crystal  symmetry  theory  result
Ge4SnSTe4  R-3m  PET-OMAD-S (machine-learned potential)  unit cell volume (hexagonal axes) 755.3 Å³; number of atoms in the cell 30
full-Heusler TiCo2Si  -  BLYP  cell volume 197.9 Å³; number of atoms in the cell 16
HfZrO4  Pban  PBEsol  unit-cell volume 131.3 Å³; number of atoms in the cell 12
Ru11Pt  Pmm2  PBE  unit cell volume (12 atoms) 166.8 Å³
Sc4Ga3N7  Immm  r2SCAN  unit cell volume (28 atoms) 296.0 Å³; volume per atom 10.57 Å³
In2GaN2As  P3m1  PBEsol  unit cell volume 105.8 Å³; number of atoms in the cell 6
Pr2O2BrCl  P4mm  r2SCAN  unit cell volume 121.0 Å³; number of formula units Z 1
Cr3Fe2  C2/m  LDA  conventional cell volume (Z = 2) 105.6 Å³; volume per atom 10.56 Å³
Zr3Ir2PdAl3  P-62m  r2SCAN  cell volume 156.8 Å³; number of atoms in the cell 9; volume per atom 17.43 Å³
BaZn2(PO4)2  P321  LDA  unit-cell volume 188.8 Å³; number of formula units Z 1
SrSnN2  R-3m  r²SCAN+rVV10  unit cell volume (hexagonal axes, 12 atoms) 171.7 Å³; volume per atom 14.31 Å³
FeSiF6  P-1  r²SCAN+U  unit-cell volume (8 atoms) 91.52 Å³; volume per atom 11.44 Å³
Ag3CuCl8  R-3m  vdW-DF2  cell volume V (hexagonal axes) 850.2 Å³; number of formula units Z 3; volume per atom 23.62 Å³
Sc4PdCu2Ga  R-3m  r2SCAN  conventional cell volume (hexagonal axes) 425.4 Å³; number of atoms in the cell 24; volume per atom 17.73 Å³
Rb2ZrBr6  Fm-3m  r²SCAN+rVV10  unit cell volume (36 atoms) 1190 Å³; volume per atom 33.06 Å³
CoAg3Cu2Sn6  P-3m1  LDA  conventional cell volume 232.1 Å³; number of atoms in the cell 12; volume per atom 19.34 Å³
RuCu11  C2/m  r2SCAN  unit cell volume 280.3 Å³; number of atoms in the cell 24; volume per atom 11.68 Å³
Mg3Hg4Se2Te5  R3m  HSE06  cell volume (hexagonal axes) 1366 Å³; number of formula units Z 3; volume per atom 32.52 Å³
U3SiN  Pm-3m  r2SCAN  unit-cell volume (Z = 1) 98.90 Å³
VTe2  P-3m1  r²SCAN+rVV10  volume of the conventional unit cell (Z = 1) 77.31 Å³
Y2Co2In  P4/mbm  PBEsol  unit cell volume (Z = 2) 190.7 Å³; volume per atom 19.07 Å³
MoSeTe  P-6m2  PBE+D3(BJ)  cell volume V (6 atoms) 131.0 Å³
Sc7InO12  Pm  r²SCAN+rVV10  cell volume V 208.7 Å³; number of atoms in the cell 20; volume per atom 10.43 Å³
CaAg  Cmcm  PBE+D3(BJ)  cell volume (8 atoms) 208.1 Å³; volume per atom 26.01 Å³